According to PBEsol0, BaMgPO4F (C2/c) has a conventional cell volume of 416.3 Å³, a number of formula units Z of 4 and a volume per atom of 13.01 Å³.

According to DFT-HSE06, InGa2O3N (R3m) has a cell volume (hexagonal axes, 21 atoms) of 241.3 Å³.

At the r²SCAN+rVV10 level, Ag4 K3 Li2 S12 Sb3 (I-4, no. 82) shows a volume of the unit cell of 1163 Å³, a number of formula units Z of 2 and a volume per atom of 24.22 Å³.

According to DFT (LDA), YScN2 (C2/m) has a unit cell volume of 300.3 Å³ and a number of formula units Z of 6.

At the DFT-r2SCAN level, zinc phosphide (Pn-3m, no. 224) shows a unit cell volume of 180.1 Å³ and a number of atoms in the cell of 10.

According to DFT-r2SCAN, Ga2 Pd1 Y8 (C2/m, no. 12) has a unit cell volume of 598.8 Å³ and a number of formula units Z of 2.

At the r²SCAN+D3 level, I2 Sb2 V1 (P-3m1, no. 164) shows a cell volume (5 atoms) of 169.8 Å³.

According to DFT-PBEsol, chalcopyrite copper indium telluride has a unit-cell volume of 471.0 Å³, a number of formula units Z of 4 and a volume per atom of 29.44 Å³.

At the DFT-r2SCAN level, Co4 Cu1 Ta1 (F-43m, no. 216) shows a cell volume (Z = 4) of 289.5 Å³.

At the DFT-r2SCAN level, Ba1 Mo2 N4 (P-62c, no. 190) shows a unit cell volume (Z = 2) of 250.9 Å³ and a volume per atom of 17.92 Å³.

At the r²SCAN+rVV10 level, DyTa3Se6 (P6322) shows a unit-cell volume of 445.8 Å³ and a number of atoms in the cell of 20.

At the DFT-PBEsol level, Fr2 I6 K1 Y1 (Fm-3m, no. 225) shows a volume of the conventional unit cell of 1958 Å³ and a number of atoms in the cell of 40.

At the DFT-r2SCAN level, Cu5 Lu1 S4 (P2/m, no. 10) shows a unit-cell volume (Z = 1) of 165.3 Å³.

At the PET-OMat-S (machine-learned potential) level, Fe1 Ga1 Mn1 Mo1 (F-43m, no. 216) shows a volume of the unit cell of 201.2 Å³, a number of formula units Z of 4 and a volume per atom of 12.58 Å³.

At the PET-OMat-S (machine-learned potential) level, trigonal tellurium (remark: doubtful: it relaxed to a cell whose proportions differ from the given one's by over 8%) shows a cell volume (3 atoms) of 105.5 Å³ and a volume per atom of 35.18 Å³.

At the DFT-r2SCAN level, Cd1 Cu2 S3 Si1 Te1 (Pmn2_1, no. 31) shows a volume of the unit cell (Z = 2) of 338.9 Å³.